DFT results

[r2SCAN+rVV10] lutetium oxyiodide (LuOI) (space group P4/nmm): rms displacement of Lu along c at 298 K = 0.095 Å, square root of the mean-square displacement (MSD) of Lu along an axis normal to c at 298 K = 0.072 Å, rms displacement of O along c at 298 K = 0.103 Å, square root of the mean-square displacement (MSD) of O along an axis normal to c at 298 K = 0.073 Å, rms displacement of I along c at 298 K = 0.105 Å, square root of the mean-square displacement (MSD) of I along an axis normal to c at 298 K = 0.127 Å
[r²SCAN] ordered Ba0.75Ca0.25F2 (space group I4/mmm): rms displacement of Ba along c at 298 K = 0.090 Å, square root of the mean-square displacement (MSD) of Ba along an axis normal to c at 298 K = 0.089 Å, rms displacement of Ca along c at 298 K = 0.095 Å, square root of the mean-square displacement (MSD) of Ca along an axis normal to c at 298 K = 0.095 Å, rms displacement of F along c at 298 K = 0.114 Å, square root of the mean-square displacement (MSD) of F along an axis normal to c at 298 K = 0.114 Å